Simulation summary

compound; space group; system; functional; remark; theoretical energy band gap [eV]
Zn₂Ta; Fd-3m; -; WC; -; 0.00
ordered ZnS₀.₅Se₀.₅; P3m1; -; PBE0; -; 3.33
BiLu₂Te; C2/m; -; DFT (r2SCAN); -; 0.00
RuVLiSi; P4/nmm; -; hybrid DFT (HSE06); -; 0.00
TcUC₂; Pnma; +3% [001]/[100] shear strain; DFT-PBEsol; -; 0.00
Au₂Ba₃Se₂; I2₁3; -; DFT (r2SCAN); -; 1.22
HfCa₂O₄; I4/mmm; -; DFT (LDA); -; 3.43
BiInRb₂I₆; R-3; under biaxial strain of -2.4% in the (11-20) plane; DFT-PBEsol; -; 0.64
CuDy₂TlS₄; Cmcm; -; hybrid DFT (HSE06); 4f levels left out; 1.70
Ni2ScSnO6; R3; -; hybrid DFT (HSE06); -; 0.00
Mo₂ScSi₂; P4/mbm; -; PBEsol+DMFT; -; 0.00
C3H7PO2; P-1; -; HSE06+D3; -; 5.70
Ag3AsS4; P-43n; -; hybrid DFT (HSE06); -; 1.39
DySc2In3Te6; C2/m; -; hybrid DFT (HSE06); 4f levels left out; 0.00
InLiI₄; P2₁/c; -; an optimally tuned hybrid with spin-orbit coupling; -; 4.06
Zr2PdMn3Al2; P3m1; -0.8% biaxial strain in the (10-10) plane; hybrid DFT (HSE06); -; 0.00